{"compound": "tetragonal BaSr3H4I4", "space_group": "P4mm, no. 99", "method": "r²SCAN", "unit-cell volume [Å³]": 332.4, "number of atoms in the cell": 12}
{"compound": "TiNi3Li2", "space_group": "P4/mmm", "method": "r²SCAN", "unit cell volume [Å³]": 70.41, "number of formula units Z": 1, "volume per atom [Å³]": 11.74}
{"compound": "monoclinic CsK3NiO4", "space_group": "Cm, no. 8", "method": "PET-OMat-S (machine-learned potential)", "cell volume V [Å³]": 375.0, "number of atoms in the cell": 18, "volume per atom [Å³]": 20.83}
{"compound": "trigonal HfGeSi2O8", "space_group": "P3m1, no. 156", "method": "r²SCAN", "unit cell volume [Å³]": 246.1, "number of atoms in the cell": 12, "volume per atom [Å³]": 20.51}
{"compound": "Mg2Al2Se3Te2", "space_group": "P-3m1", "method": "r²SCAN+D3(BJ)", "cell volume (Z = 1) [Å³]": 232.2}
{"compound": "tetragonal VWNi6", "space_group": "P4/mmm, no. 123", "method": "r²SCAN", "cell volume (Z = 1) [Å³]": 90.00}
{"compound": "hexagonal LuNi4B", "space_group": "P6/mmm, no. 191", "method": "GGA-PBE", "cell volume V [Å³]": 146.4, "number of formula units Z": 2}
{"compound": "orthorhombic IrPdO4", "space_group": "Cmmm, no. 65", "method": "GGA-PBEsol", "remark": "doubtful", "unit cell volume [Å³]": 128.1, "number of formula units Z": 2, "volume per atom [Å³]": 10.68}
{"compound": "trigonal SnPt2S6", "space_group": "P-31m, no. 162", "method": "rev-vdW-DF2", "conventional cell volume [Å³]": 188.2, "number of formula units Z": 1, "volume per atom [Å³]": 20.91}
{"compound": "orthorhombic MoNi4P", "space_group": "Pnma, no. 62", "method": "r²SCAN", "volume of the unit cell [Å³]": 272.2, "number of formula units Z": 4}
{"compound": "rhombohedral Na2SrSnBr6", "space_group": "R3, no. 146", "method": "HSE", "cell volume (hexagonal axes, 30 atoms) [Å³]": 1016, "volume per atom [Å³]": 33.86}
{"compound": "orthorhombic ScMoB2", "space_group": "Amm2, no. 38", "method": "r²SCAN", "unit-cell volume (Z = 2) [Å³]": 91.28, "volume per atom [Å³]": 11.41}
{"compound": "orthorhombic GeSnO4", "space_group": "Pmn2_1, no. 31", "method": "rigid-ion Morse (force field)", "cell volume (12 atoms) [Å³]": 127.7, "volume per atom [Å³]": 10.64}
{"compound": "rhombohedral Zn4SnSe5", "space_group": "R-3m, no. 166", "method": "MACE-MPA-0 (machine-learned potential)", "conventional cell volume (hexagonal axes, 30 atoms) [Å³]": 622.7}
{"compound": "Gd2Ni2Sn", "space_group": "Immm", "method": "r²SCAN", "cell volume (10 atoms) [Å³]": 202.6}
{"compound": "orthorhombic Hg2CdS3", "space_group": "Cmc2_1, no. 36", "method": "r²SCAN+rVV10", "cell volume V (24 atoms) [Å³]": 610.1}